Computed values

Q: What does DFT-PBEsol give for KLi4Sb4 [Immm, orthorhombic] (wavelength: 633, thickness: 10)?
A: The chroma C* is 5, the α_sol (flat surface) is 41 %, the energy width of the hyperbolic regime is 1.49 eV and the polarization contrast in reflectance at 633 nm is 81 points.

Task: estimate the DFT-PBEsol result for FeNi2Pt [Pmma, orthorhombic] ((100) in-plane biaxial strain of +3%).
Answer: d_max from Pt to its first coordination shell 2.659 Å and out-of-plane strain normal to (100) -1.926 %

Q: What does DFT (r2SCAN) give for B6Ba5Nd6O23 [R3m, rhombohedral] (remark: 4f levels left out)?
A: The calculated band-gap energy is 3.98 eV.

Measurements on AlNi (Pm-3m) find a density of 5.86 g/cm³ and a = 2.91 Å (β, ordered bcc).
Q: What does DFT-PBEsol give for B2 AlNi [Pm-3m, cubic]?
A: The D_calc is 6.062 g/cm^3, the average nearest-neighbor distance is 2.479 Å, the cell length a is 2.863 Å and the average nearest-neighbor distance at the 12-coordinate Ni site is 2.607 Å.

Q: What does DFT-PBE give for BrEr3O4 [Cmcm, orthorhombic]?
A: The D_calc is 8.61 g/cm^3 and the decomposition energy ΔE_d (compound minus competing phases) is 61 meV atom⁻¹.

Task: estimate the DFT (r2SCAN) result for BrCl2La2N [C2/m, monoclinic].
Answer: D_calc 4.81 g/cm^3, decomposition energy ΔE_d (compound minus competing phases) 3 meV atom⁻¹ and cohesive energy 5.21 eV/atom

Task: estimate the hybrid DFT (HSE06) result for AsF6In [R-3, rhombohedral].
Answer: calculated band-gap energy 4.58 eV

Task: estimate the hybrid DFT (HSE06) result for Pt2Se3Tl [P-3m1, trigonal].
Answer: calculated band-gap energy 0.79 eV

In experiments on SbF3 (Ama2), the formation enthalpy is -916 kJ/mol (298 K).
Task: estimate the DFT (r2SCAN) result for SbF3 [Cmc21].
Answer: formation enthalpy -2.43 eV/atom

Q: What does r2SCAN+rVV10 give for Pt3SbTl2 [P-6m2, hexagonal]?
A: The D_calc is 14.44 g/cm^3, the cohesive energy is 4.43 eV/atom and the D(E_F) is 0.51 per eV per atom.

Task: estimate the DFT (r2SCAN) result for Lu2HfO4S [Cmc21].
Answer: optical dielectric constant calculated with r2SCAN 4.90

Task: estimate the r2SCAN+U result for MgNiGeO4 [Imma].
Answer: maximum altermagnetic spin splitting 0.52 eV, average altermagnetic spin splitting 0.066 eV and E(lowest non-altermagnetic order) − E(lowest altermagnetic order) 21.8 meV per magnetic atom

Q: What does DFT (r2SCAN) give for HgPbSr [P6_3mc, hexagonal]?
A: The isochoric thermal pressure coefficient γ_V at room temperature from r²SCAN is 2.67 MPa/K.

Task: estimate the DFT (r2SCAN) result for spinel MgSc2Se4 [Fd-3m, cubic].
Answer: optical dielectric constant calculated with r2SCAN 6.64

Q: What does r2SCAN+rVV10 give for Hg2O [P21/c]?
A: The D_calc is 12.18 g/cm^3, the decomposition energy ΔE_d (compound minus competing phases) is 23 meV atom⁻¹ and the cohesive energy is 1.72 eV/atom.

Task: estimate the DFT-PBEsol result for WRePt [P-6m2].
Answer: D_calc 20.84 g/cm^3 and D(E_F) 1.14 per eV per atom